{"compound": "monoclinic V2WZrC4", "space_group": "No. 12", "method": "BEEF-vdW", "conventional cell volume (16 atoms) [Å³]": 165.8, "volume per atom [Å³]": 10.36}